Calculations on BaAg2Bi2 [P21/m] with r2SCAN+rVV10 yield a calculated band gap with spin-orbit coupling of 0.00 eV.